Calculated properties

formula & space group & theory & average Bader charge of La [e] & average Bader charge of Sn [e] & average Bader charge of C [e] \\
\hline
La5Sn2C2 & Pbam, #55 & r2SCAN & 1.27 & -1.89 & -1.28 \\